Computed values

When IrSi (space group Pm-3m, no. 221) is calculated with DFT (LDA), the unit-cell volume (Z = 1) is 26.19 Å³.
We ran r2SCAN+D4 on KEuSiS4 (space group P2_1, no. 4) and found that its unit cell volume (Z = 2) is 353.4 Å³.
When inverse spinel CuFe2O4 (space group Imma, no. 74) is calculated with r2SCAN+U, the volume of the unit cell (Z = 4) is 296.8 Å³.
We ran MACE-MPA-0 (machine-learned potential) on Mn2Fe3Al3 (space group Immm) and found that its cell volume V (Z = 2) is 186.4 Å³.
We ran r2SCAN+rVV10 on Na2NbBr6 (space group R-3) and found that its conventional cell volume (hexagonal axes) is 789.2 Å³ and its number of formula units Z is 3.
We ran r2SCAN+rVV10 on Ag2FeSiS4 (space group Pc) and found that its cell volume V (16 atoms) is 328.2 Å³ and its volume per atom is 20.51 Å³.
When CGe2Si2 (space group R3m, no. 160) is calculated with DFT-r2SCAN, the unit-cell volume (hexagonal axes, Z = 6) is 506.3 Å³ and the volume per atom is 16.88 Å³.
We ran DFT-HSE06 on Ba9Dy4Ga2O18 (space group Fmmm) and found that its cell volume (Z = 4) is 2301 Å³.
When Mg2V2O7 (space group C2/m, no. 12) is calculated with SCAN+rVV10, the volume of the unit cell is 261.2 Å³ and the number of atoms in the cell is 22.
We ran optB86b-vdW on Mo3S3Br (space group R-3, no. 148) and found that its volume of the unit cell (hexagonal axes, Z = 6) is 814.8 Å³ and its volume per atom is 19.40 Å³.
When HfNb2N3 (space group I4/mmm, no. 139) is calculated with MACE-MPA-0 (machine-learned potential), the cell volume is 136.0 Å³ and the number of atoms in the cell is 12.
When YRu2Ge2 (space group I4/mmm, no. 139) is calculated with DFT (LDA), the unit cell volume is 169.1 Å³ and the number of formula units Z is 2.
When NbAl2 (space group Pnma, no. 62) is calculated with DFT-r2SCAN, the volume of the unit cell is 194.0 Å³ and the number of formula units Z is 4.
We ran PBE+U on NiGaAlO4 (space group Imma, no. 74) and found that its volume of the unit cell is 286.4 Å³ and its number of formula units Z is 4.
When YZrPb (space group P4/nmm) is calculated with OFR2, the cell volume V is 157.0 Å³, the number of atoms in the cell is 6 and the volume per atom is 26.17 Å³.
When Sc3ZrO (space group R3m, no. 160) is calculated with DFT-r2SCAN, the unit cell volume (hexagonal axes, 15 atoms) is 283.1 Å³.
We ran DFT-r2SCAN on FePd2 (space group P-3m1, no. 164) and found that its unit-cell volume (Z = 1) is 42.60 Å³ and its volume per atom is 14.20 Å³.
When MnNb (space group Pm-3m) is calculated with MS2, the volume of the unit cell is 28.37 Å³ and the number of atoms in the cell is 2.
When Ba2CuF6 (space group Cmce, no. 64) is calculated with DFT-PBEsol, the unit cell volume is 535.7 Å³, the number of atoms in the cell is 36 and the volume per atom is 14.88 Å³.
When HfZrTiN3 (space group Imm2) is calculated with PET-MAD-S 1.6 (machine-learned potential), the volume of the conventional unit cell is 134.2 Å³ and the number of atoms in the cell is 12.
We ran DFT-PBEsol on WMo2 (space group Cmcm, no. 63) and found that its unit-cell volume (Z = 4) is 185.4 Å³.
When AuCuSn2 (space group P-3m1, no. 164) is calculated with DFT-PBE, the unit cell volume is 85.86 Å³ and the number of atoms in the cell is 4.
When eta-AuSn4 (space group Ccce) is calculated with HSE06+D3, the cell volume is 479.0 Å³, the number of formula units Z is 4 and the volume per atom is 23.95 Å³.
When TiMo7 (space group P4/mmm) is calculated with DFT-HSE06, the unit cell volume is 123.1 Å³ and the number of atoms in the cell is 8.
When NaMg3Ga8 (space group P3m1, no. 156) is calculated with DFT-r2SCAN, the volume of the unit cell is 224.8 Å³ and the number of formula units Z is 1.
We ran DFT-PBE on WMoN2 (space group P3m1, no. 156) and found that its unit cell volume is 47.40 Å³ and its number of atoms in the cell is 4.
We ran PBE+U on Rb2CuFeF6 (space group I4/mmm, no. 139) and found that its volume of the unit cell is 321.0 Å³, its number of formula units Z is 2 and its volume per atom is 16.05 Å³.
When BiTeBr (space group P6_3mc, no. 186) is calculated with PET-MAD-S 1.6+D3(BJ) (machine-learned potential), the unit cell volume (Z = 2) is 208.3 Å³.
We ran DFT-PBEsol on Mg4N2Se (space group Cmcm, no. 63) and found that its cell volume V (Z = 4) is 390.4 Å³ and its volume per atom is 13.94 Å³.
We ran r2SCAN+rVV10 on KRh2SiP (space group Pnma, no. 62) and found that its unit-cell volume is 401.0 Å³ and its number of atoms in the cell is 20.
We ran DFT-r2SCAN on Li4MoFe8 (space group I4/m, no. 87) and found that its unit cell volume (26 atoms) is 344.8 Å³.
We ran revPBE on Er2CdS4 (space group Fd-3m) and found that its volume of the unit cell is 1447 Å³, its number of atoms in the cell is 56 and its volume per atom is 25.84 Å³.